intermetallic Dy$_3$IrPt$_2$Sn$_3$ (P$\bar{6}$2m)
functional: r2SCAN
density: 12.34 g/cm³
energy above competing phases: -36 meV/atom
states at Fermi level: 0.40 per eV per atom

2H-SiC (P63mc), at 5 GPa
functional: PBEsol
static dielectric constant: 10.5
expt.: SiC (phase not stated) at ambient pressure: static permittivity = 10 (labelled high frequency)